With optB88-vdW, we obtain for WZn6 (Fm-3m) a volume of the unit cell of 447.6 Å³ and a number of formula units Z of 4.